When cubic BC4CuN4 in No. 215 is calculated with r2SCAN+rVV10, the heat of formation is 0.22 eV atom⁻¹.
We ran r2SCAN on Gd2HfO5 in Cmcm and found that its Néel temperature is 3.7 K, its MFA critical temperature T_c is 12 K, its paramagnetic Curie–Weiss temperature is -16 K, its width of the magnon spectrum is 1.0 meV and its maximum magnon velocity is 0.42 km/s.